DFT results

HSE06 hybrid DFT predicts that a (110) thin film of ZnHgS2 (~8 Å thick, indexed on the ordered crystal's axes) has a calculated direct band gap of 2.464 eV.
TASK predicts that Al3GaInN5 (R3m) (+3% biaxial strain parallel to (0001)) has a calculated direct band gap of 2.403 eV.
HSE06 hybrid DFT predicts that Sc4N2Se3 (C2/m) has a calculated direct band gap of 2.381 eV.
HSE06+D3(BJ) gives InSb3STe5 (Pm) (on the lattice of BiSb3STe5) a calculated direct band gap of 0.720 eV.